We ran r2SCAN+rVV10 on monoclinic Cu2GeS3 and found that its bulk modulus K is 86 GPa.
We ran DFT-r2SCAN on Al4Mo2O9 (aluminum molybdenum oxide) (space group #165) and found that its calculated band gap is 1.8 eV.
When sulfur dissolved at low concentration in NbVP (niobium vanadium phosphide) (space group #62) is calculated with DFT-r2SCAN (remark: it replaces P; with a chemical potential of -2.75 eV for the replaced atom), the dissolution energy from the elemental solute is -1.88 eV.
When BaP8 (barium phosphide) (space group #2) is calculated with DFT-r2SCAN, the pressure coefficient of the band gap dE_g/dP is -45.6 meV/GPa, the calculated derivative of the band gap with respect to ln V is 1.84 eV, the calculated direct band gap deformation potential ∂E_g,dir/∂ln V is 1.46 eV and the bulk modulus (K) is 40.4 GPa.
When InGaY2N4 (indium gallium yttrium nitride) (space group #160) (+2.4% uniaxial strain along [11-20]) is calculated with DFT-PBEsol, the cell volume per atom is 16 Å³/atom.
We ran DFT-r2SCAN on intermetallic Y4Ru3Pd (space group #123) and found that its real part ε_1 of the complex permittivity for 633 nm light is -3.3 and its absorptive part ε_2 of the complex permittivity for 633 nm light is 14.
When Ba4O3 (barium oxide) (space group #215) is calculated with r2SCAN+rVV10, the Bader partial charge averaged over Ba sites is 1.18 e and the Bader partial charge averaged over O sites is -1.48 e.
We ran DFT-r2SCAN on Sc2Fe5SiB2 (space group #55) and found that its principal component of the electric field gradient at the boron site is -0.13 ×10²¹ V/m², its EFG asymmetry parameter η at the B site is 0.94, its unsigned quadrupole coupling constant (QCC) of B is 0.126 MHz and its B NQR frequency ν_NQR (highest line) is 0.072 MHz.
We ran r2SCAN+rVV10 on NaAg2BiI6 (sodium silver bismuth iodide) (space group #146) and found that its cell volume per atom is 36 Å³/atom.
We ran DFT-PBEsol on TiNi6Si (titanium nickel silicide) (space group #123) and found that its cell volume per atom is 11 Å³/atom.
When Hf2TiSSe5 (space group #156) (+1.5% biaxial strain in the (0001) plane) is calculated with HSE06+D3, the calculated direct gap E_g,dir is 0.918 eV, the energy difference ΔE with respect to the unstrained lattice is 5.200 meV/atom and the mean in-plane stress σ_∥ (positive = tensile) is 2.208 GPa.
When NiCuZn5 (space group P4/mmm) is calculated with DFT-r2SCAN, the elastic constant C11 is 192 GPa, the elastic constant C12 is 31.1 GPa, the elastic constant C13 is 106 GPa, the elastic constant C33 is 140 GPa, the elastic constant C44 is 48.8 GPa and the elastic constant C66 is 5.9 GPa.
When La2NiPd3Ga4 (space group P-4m2) is calculated with DFT-r2SCAN, the orbital-resolved DOS at E_F for La 5d (eV⁻¹ per La atom) is 0.87, the orbital-resolved DOS at E_F for La 4f (eV⁻¹ per La atom) is 0.090, the orbital-resolved DOS at E_F for Ni 3d (eV⁻¹ per Ni atom) is 0.71, the orbital-resolved DOS at E_F for Pd 4d (eV⁻¹ per Pd atom) is 0.21, the orbital-resolved DOS at E_F for Ga 4s (eV⁻¹ per Ga atom) is 0.052 and the orbital-resolved DOS at E_F for Ga 4p (eV⁻¹ per Ga atom) is 0.62.
When BaSrSb3 (space group Pnna) is calculated with r2SCAN+rVV10, the N(E_F) with SOC is 0.30 per eV per atom.
We ran DFT-r2SCAN on TiRhAs (titanium rhodium arsenide) (space group #216) and found that its band center of the strongest IR absorption is 254 cm-1, its intensity of the strongest IR band is 1362 km/mol, its total integrated IR intensity is 1456 km/mol and its maximum polar-mode LO frequency ω_LO is 304 cm-1.
We ran DFT-HSE06 on interstitial N next to interstitial O in 4H-SiC (space group P63mc) (remark: N_i–O_i can rearrange into a lower defect; the host may rearrange around N_i–O_i(+1)) and found that its trap level E_t − E_v (+1/+2) is 0.41 eV, its trap depth E_c − E_t (+1/+2) is 2.73 eV, its trap level E_t − E_v (-1/+1) is 1.61 eV and its trap depth E_c − E_t (-1/+1) is 1.53 eV.